Computed values

[GFN1-xTB (tight binding)] TiSe2 (#137) (remark: doubtful): unit cell volume (6 atoms) = 117.0 Å³
[LDA] Ba2RuAlO6 (#225) (remark: not the ground state; doubtful): conventional cell volume (Z = 4) = 473.6 Å³, volume per atom = 11.84 Å³
[r2SCAN+rVV10] MgLuNO (#123): cell volume V (Z = 1) = 47.36 Å³
[PBEsol] LaAuAl5Ga (#99): unit cell volume (8 atoms) = 156.6 Å³
[r2SCAN] HfN (#194): cell volume V = 46.04 Å³, number of atoms in the cell = 4
[PBE] GaAs (R-3m): cell volume (hexagonal axes) = 289.5 Å³, number of formula units Z = 6
[GFN1-xTB (tight binding)] GeSi3 (Pmmn): conventional cell volume (8 atoms) = 180.7 Å³
[r2SCAN+rVV10] C4H8AgNO2S (P212121): unit-cell volume = 639.2 Å³, number of atoms in the cell = 68
[LDA] Al2S2Te (#109): volume of the conventional unit cell = 479.2 Å³, number of formula units Z = 4
[EAM (force field)] Ta2WMo3 (Amm2): volume of the conventional unit cell = 196.4 Å³, number of atoms in the cell = 12
[MACE-MPA-0+D3(BJ) (machine-learned potential)] Kr (Fm-3m): cell volume = 195.9 Å³, number of atoms in the cell = 4, volume per atom = 48.97 Å³
[PBEsol] rhombohedral BiAlO3: cell volume V (hexagonal axes, 30 atoms) = 332.6 Å³